{"compound": "SnGeAs₂", "space_group": "I4̄2d", "method": "r2SCAN meta-GGA", "remark": "doubtful: it relaxed to a cell whose proportions differ from the given one's by over 8%", "unit cell volume [Å³]": 409.3, "number of atoms in the cell": 16, "volume per atom [Å³]": 25.58}
{"compound": "α-Al", "method": "r2SCAN meta-GGA", "unit cell volume (4 atoms) [Å³]": 63.72}
{"compound": "Zr₂SrBaO₆", "space_group": "Imm2", "method": "rigid-ion Morse (force field)", "unit cell volume [Å³]": 290.6, "number of formula units Z": 2}
{"compound": "W₄CuLa₂LiO₁₆", "space_group": "P1", "method": "HSE06 hybrid DFT", "unit cell volume (24 atoms) [Å³]": 326.2}
{"compound": "NiLaBN", "space_group": "P4/nmm", "method": "r2SCAN meta-GGA", "unit cell volume [Å³]": 103.8, "number of formula units Z": 2}
{"compound": "zinc-blende MgTe", "method": "PET-OMAD-S+D3(BJ) (machine-learned potential)", "unit cell volume (Z = 4) [Å³]": 256.3, "volume per atom [Å³]": 32.04}
{"compound": "LuScIr", "space_group": "Pnma", "method": "r2SCAN meta-GGA", "unit cell volume (12 atoms) [Å³]": 252.4}
{"compound": "ZnCs₄O₃", "space_group": "C2/c", "method": "DFT (PBE)", "unit cell volume [Å³]": 904.0, "number of formula units Z": 4}
{"compound": "zinc-blende SiGe", "space_group": "F-43m", "method": "rev-vdW-DF2", "unit cell volume (8 atoms) [Å³]": 176.0}
{"compound": "AuAgSr₄", "space_group": "P4/mmm", "method": "r2SCAN meta-GGA", "unit cell volume [Å³]": 229.9, "number of atoms in the cell": 6}
{"compound": "Zn₂Mg₄Sc₅", "space_group": "Pbam", "method": "r2SCAN meta-GGA", "unit cell volume [Å³]": 476.3, "number of atoms in the cell": 22}
{"compound": "4H-SnS2", "space_group": "P63mc", "method": "PET-OMat-S+D3(BJ) (machine-learned potential)", "unit cell volume [Å³]": 136.0, "number of formula units Z": 2, "volume per atom [Å³]": 22.67}
{"compound": "Lu₂EuO₄", "space_group": "Pnma", "method": "r2SCAN meta-GGA", "unit cell volume [Å³]": 385.0, "number of formula units Z": 4, "volume per atom [Å³]": 13.75}
{"compound": "WTa₄Sc₇LiC₉F₆", "space_group": "Cm", "method": "r2SCAN meta-GGA", "unit cell volume [Å³]": 671.4, "number of atoms in the cell": 56}
{"compound": "Zn₂GeTe₄", "space_group": "I4̄2m", "method": "PET-OMAD-S (machine-learned potential)", "unit cell volume (14 atoms) [Å³]": 415.3}
{"compound": "cubic AlF₃", "method": "PET-OMAD-S (machine-learned potential)", "unit cell volume (4 atoms) [Å³]": 47.19, "volume per atom [Å³]": 11.80}